compound & space group & method & longitudinal sound speed of a polycrystal [km/s] & shear sound speed of a polycrystal [km/s] & Debye temperature from the elastic constants [K] \\
\hline
alpha-lead tin fluoride & P4/nmm & r²SCAN+rVV10, from the elastic constants & 2.79 & 1.37 & 160 \\